{"formula": "CsC4O3N2H4I", "sg": "P-1", "xc": "r²SCAN shifted to the HSE06 gap", "refractive index in the long-wavelength limit": 1.68, "high-frequency relative permittivity": 2.82, "real part of the complex refractive index at 589 nm": 1.71, "birefringence in the long-wavelength limit": 0.204, "optical anisotropy Δn (589 nm)": 0.221, "Abbe number": 29}
{"formula": "Co₂MnSi(111) (Fm3̄m) grown on Cu(111) (Fm3̄m)", "xc": "r²SCAN+rVV10", "ideal work of separation [J m-2]": 3.53, "minimum atom–atom distance between film and substrate [Å]": 2.28, "work function of Co₂MnSi minus that of Cu [eV]": -1.17}
{"formula": "Sc-Mg-Al compound Sc₂MgAl", "sg": "P4/mmm", "xc": "r2SCAN", "worst-axis resistivity scaling figure of merit ρ_0 × λ [×10⁻¹⁶ Ω m²]": 31.1}
{"formula": "Cs2NaScP2", "sg": "Ibam", "xc": "r²SCAN+rVV10", "remark": "without LO-TO splitting", "top zone-centre optical mode [cm^-1]": 340}
{"formula": "strontium manganese gallium oxide (SrMnGa₂O₆)", "sg": "C2/c", "xc": "r²SCAN+U", "calculated E_gap [eV]": 2.25}
{"formula": "yttrium indium aluminum nitride (YIn₂AlN₄)", "sg": "Pmm2", "xc": "PBEsol", "cell volume per atom [Å3/atom]": 14.5}
{"formula": "Ca-Zn-Ga-Al compound Ca₂Zn₃GaAl₄", "sg": "P4̄m2", "xc": "r2SCAN", "bulk modulus [GPa]": 66}
{"formula": "chalcopyrite MgSiP2", "sg": "I-42d", "case": "Si on Mg's site", "xc": "DD-RSH-CAM", "remark": "further charges may be stable", "charge-state transition level (+2/+1) referenced to the VBM [eV]": 1.41, "charge-state transition level (+2/+1) under the CBM [eV]": 0.77, "charge-state transition level (+1/0) referenced to the VBM [eV]": 1.73, "charge-state transition level (+1/0) under the CBM [eV]": 0.45}
{"formula": "Cd₂SnGeP₄", "sg": "I4̄", "case": "conduction electrons", "xc": "HSE06 + spin-orbit coupling", "maximum PF/τ at 300 K with a Seebeck coefficient of at least 100 μV/K in magnitude [×10¹⁰ W/(m K² s)]": 1.2, "maximum PF/τ at 600 K with a Seebeck coefficient of at least 100 μV/K in magnitude [×10¹⁰ W/(m K² s)]": 3.4}
{"formula": "Ce2AgAuSi2", "sg": "P3m1", "case": "-4.5% uniaxial strain along [1-100], other dimensions held", "xc": "PBEsol", "total magnetic moment per atom [μB/atom]": 0.29}
{"formula": "paramontroseite vanadium dioxide", "case": "for T = 600 K", "xc": "r²SCAN+U", "median group velocity of heat-carrying phonons along the direction of lowest thermal conductivity [km/s]": 2.7, "median lifetime of heat-carrying phonons along the direction of lowest thermal conductivity [ps]": 7.2}
{"formula": "Ca3CuRhO6", "sg": "C2/c", "case": "Rh 3d5/2 core level", "xc": "HSE06", "binding energy E_B (E_VBM = 0) [eV]": 306.22}
{"formula": "NaTlTeBr₆", "sg": "P3̄1c", "xc": "r²SCAN+rVV10", "cell volume per atom [Å3/atom]": 34.9}
{"formula": "francium mercury fluoride (Fr₂HgF₅)", "sg": "P4/mmm", "xc": "r2SCAN", "electron density-of-states effective mass [m_0]": 22, "conduction-band effective DOS at 300 K [cm^-3]": 2.6e+21, "energy offset of the next same-spin conduction band [eV]": 3.38, "effective mass (holes) [m_0]": 1.4, "density-of-states mass m_d* for holes [m_0]": 5.7, "effective valence band density of states (300 K) [cm^-3]": 3.4e+20}
{"formula": "Al₃BAs₄", "sg": "Cm", "xc": "HSE06", "calculated E_gap [eV]": 1.54}
{"formula": "amorphous Sb₉Te₅₄Se₃₇", "xc": "r²SCAN+rVV10", "remark": "a learned potential made the glass; this method failed its lab check; its conductivities tend to be low", "Allen–Feldman thermal conductivity κ_AF at 300 K [W/(m·K)]": 0.144, "thermal diffusivity coefficient at 300 K [mm²/s]": 0.120}